Calculated properties

In₂Se₂S (space group #12), free holes | HSE06 with spin–orbit coupling | peak relaxation-time-normalized power factor at 300 K: 28 ×10¹⁰ W/(m K² s) | peak relaxation-time-normalized power factor at 600 K: 40 ×10¹⁰ W/(m K² s) | peak relaxation-time-normalized power factor at 900 K: 49 ×10¹⁰ W/(m K² s)
CaMg₂CuAu₄ (space group #166) | r²SCAN | Ca-3d N(EF) per eV per Ca atom: 0.35 | Cu-3d N(EF) per eV per Cu atom: 0.082 | Au-5d N(EF) per eV per Au atom: 0.041
MnPt₃Cu (space group #63), (001) surface, 7.7-Å-thick slab | r²SCAN (remark: not the ground state) | magnetic moment: 0.94 μB/atom
Y₃Fe₅O₁₂ (space group #230) | r²SCAN | TC: 581 K | mean-field estimate of the ordering temperature: 921 K | Weiss constant θ: -1040 K | spin-wave stiffness coefficient: 833 meV Å² | exchange constant A: 7.0 pJ/m [measured: Curie temperature 545 K (garnet, magnetisation versus temperature); Y3Fe5O12 (amorphous): Curie-Weiss temperature -500 K (roller-quenched flakes, under 3% crystalline, magnetic susceptibility)]
ZnOsO₄ (space group #65) | r²SCAN (remark: with most of the surface rearranged) | Wulff shape elongation: 1.22 | flatness of the equilibrium crystal shape: 1.17 | relative area of the most exposed facet family in the Wulff construction: 71 % | weighted surface energy γ̄ (Wulff shape): 0.795 J/m^2 | E_f of a 5 nm nanoparticle: -1.178 eV/atom | equilibrium crystal shape (ECS) sphericity Ψ: 0.87
Hf₂NiPdCu₂Al₂ (space group #115) | r²SCAN | EFG Vzz (Hf): -1.58 ×10²¹ V/m² | electric field gradient asymmetry η at the hafnium nucleus: 0.13 | Hf quadrupolar coupling magnitude: 129 MHz | highest ν_NQR(Hf): 27.6 MHz | EFG Vzz (Ni): 0.12 ×10²¹ V/m² | electric field gradient asymmetry η at the nickel nucleus: 0.00
CaRhSn₂ (space group #63) | PBEsol with spin–orbit coupling | temperature coefficient of resistivity at 300 K: 0.35 % per K | 77 K resistivity: 3.7 μΩ·cm | resistivity of a 8 nm nanowire along the most favorable of the three axes at 300 K: 30 μΩ·cm | current-weighted average electron MFP ⟨ℓ⟩ at 300 K: 9.9 nm | Drude relaxation time at 300 K: 15 fs | Wiedemann–Franz estimate of κe at T = 300 K: 36 W/(m·K)
Zr2Sn3 (space group C2/m) | r²SCAN | worst-axis resistivity scaling figure of merit ρ0 × λ: 40.7 ×10⁻¹⁶ Ω m²